formula & space group & theory & remark & result \\
\hline
ordered BaTe$_{0.5}$Se$_{0.5}$ & #166 & r2SCAN + SOC & - & undoped electrical conductivity over relaxation time along the a axis at 900 K 0.00013 ×10¹⁸ per Ω m s; undoped electrical conductivity over relaxation time along the c axis at 900 K 0.00011 ×10¹⁸ per Ω m s \\
HfZr$_{2}$Se$_{6}$ & #164 & HSE06 + SOC & - & undoped electrical conductivity over relaxation time along the a axis at 600 K 0.0044 ×10¹⁸ per Ω m s; undoped electrical conductivity over relaxation time along the a axis at 900 K 0.12 ×10¹⁸ per Ω m s \\
AgHg$_{2}$BS$_{4}$ & #31 & r2SCAN + SOC & The undoped crystal's own electrons and holes change the coefficient by 10 μV/K or more up to 10¹⁸ per cm³ at 900 K, and the second set's often at heavier doping and lower temperature too. Those values hang on the gap, and on giving electrons and holes the same relaxation time. r2SCAN usually makes a gap too narrow. HSE06 gives these bands a gap of 1.63 eV & undoped electrical conductivity over relaxation time along the a axis at 600 K 0.00043 ×10¹⁸ per Ω m s; undoped electrical conductivity over relaxation time along the a axis at 900 K 0.019 ×10¹⁸ per Ω m s; intrinsic b-axis conductivity normalised by the relaxation time τ at 600 K 0.00039 ×10¹⁸ per Ω m s; intrinsic b-axis conductivity normalised by the relaxation time τ at 900 K 0.018 ×10¹⁸ per Ω m s; undoped electrical conductivity over relaxation time along the c axis at 600 K 0.00053 ×10¹⁸ per Ω m s; undoped electrical conductivity over relaxation time along the c axis at 900 K 0.024 ×10¹⁸ per Ω m s \\
Sr3BiAs & Pmmn & r2SCAN + SOC & The undoped crystal's own electrons and holes change the coefficient by 10 μV/K or more up to 10¹⁹ per cm³ at 900 K, and the second set's often at heavier doping and lower temperature too. Those values hang on the gap, and on giving electrons and holes the same relaxation time. r2SCAN usually makes a gap too narrow. HSE06 gives these bands a gap of 0.89 eV & undoped electrical conductivity over relaxation time along the a axis at 600 K 0.0018 ×10¹⁸ per Ω m s; undoped electrical conductivity over relaxation time along the a axis at 900 K 0.048 ×10¹⁸ per Ω m s; intrinsic b-axis conductivity normalised by the relaxation time τ at 600 K 0.0016 ×10¹⁸ per Ω m s; intrinsic b-axis conductivity normalised by the relaxation time τ at 900 K 0.039 ×10¹⁸ per Ω m s; undoped electrical conductivity over relaxation time along the c axis at 600 K 0.0011 ×10¹⁸ per Ω m s; undoped electrical conductivity over relaxation time along the c axis at 900 K 0.038 ×10¹⁸ per Ω m s \\